According to PBEsol, Cd2InSbO6 [R3] has a calculated min. direct gap of 0.727 eV.

At the r2SCAN level, α-NaAlO2 shows a calculated min. direct gap of 5.992 eV.

At the HSE06+D3(BJ) level, Bi2Se3 [P-3m1] shows a calculated min. direct gap of 0.778 eV. As measured, Bi2Se3 (tetradymite, R-3m) has a band gap of 0.27 eV (298 K).

At the OFR2 level, gamma-Mg2SiO4 shows a calculated min. direct gap of 5.195 eV. In experiments on Mg2SiO4 (forsterite, Pnma), the band gap is 8.7 eV (300 K, normal-incidence specular reflectance).

At the HSE06 level, GeTeF6 [R-3] shows a calculated min. direct gap of 2.264 eV and a harmonic average of the effective mass of holes over crystal directions of 0.183 m_e.

At the HSEsol+SOC level, In5Al3As8 [R3m] (in the In5Al3P8 lattice) shows a calculated min. direct gap of 1.428 eV.

At the HISS+SOC level, MgCdSeTe [R3m] shows a calculated min. direct gap of 1.829 eV and a harmonic average of the effective mass of holes over crystal directions of 0.284 m_e.

At the HISS level, Mg2KInS4 [I-42m] shows a calculated min. direct gap of 3.916 eV.

At the HSE06 level, cubic KZnF3 shows a calculated min. direct gap of 8.023 eV.

According to HSE06, NaP3O8 [C2/m] (uniaxial [001] strain of -1%) has a calculated min. direct gap of 6.962 eV.

At the PBEsol level, Ga2Al2BP5 [R3m] ((10-10) in-plane biaxial strain of +1.5%, no out-of-plane cell relaxation) shows a calculated min. direct gap of 0.720 eV.

At the HSE12 level, the (100) surface of SrInAlTe4 [P4/nbm] (film thickness 8.2 Å) shows a calculated min. direct gap of 2.571 eV.